Computed values

GaTi3C4 (No. 221); anisotropic Eliashberg theory in r2SCAN; Tc (anisotropic Eliashberg, r2SCAN, any SOC correction included) 1.2 K
RuSrB (No. 129); anisotropic Eliashberg theory in r2SCAN; Tc (anisotropic Eliashberg, r2SCAN, any SOC correction included) 0.8 K
CuLa2Si3 (No. 187), spin-orbit: if heavy; anisotropic Eliashberg theory in r2SCAN; Tc (anisotropic Eliashberg, r2SCAN, any SOC correction included) 1.3 K
Ti2Si (No. 140); anisotropic Eliashberg theory in r2SCAN; Tc (anisotropic Eliashberg, r2SCAN, any SOC correction included) 0.0 K
CsCl-type MgLa, spin-orbit: if heavy; anisotropic Eliashberg theory in r2SCAN; Tc (anisotropic Eliashberg, r2SCAN, any SOC correction included) 1.8 K
NiY4S3 (No. 166), spin-orbit: if heavy; anisotropic Eliashberg theory in r2SCAN; Tc (anisotropic Eliashberg, r2SCAN, any SOC correction included) 4.1 K
Ga3Ni2 (No. 164); anisotropic Eliashberg theory in r2SCAN; Tc (anisotropic Eliashberg, r2SCAN, any SOC correction included) 0.0 K